DFT results

According to HSE06, MgSc₅Cu₆ (Immm, no. 71) has a volume of the unit cell (Z = 2) of 412.9 Å³ and a volume per atom of 17.21 Å³. At the PET-OMat-S (machine-learned potential) level, ZrRuZn₅ (P4/mmm, no. 123) shows a volume of the unit cell of 120.4 Å³ and a number of atoms in the cell of 7. According to MACE-MPA-0 (machine-learned potential), Sc₅Pd₄Al (P4/mmm, no. 123) has a volume of the unit cell (10 atoms) of 184.2 Å³ and a volume per atom of 18.42 Å³. According to r2SCAN+D3(BJ), HfPtS4 (P1) has a volume of the unit cell (24 atoms) of 496.9 Å³.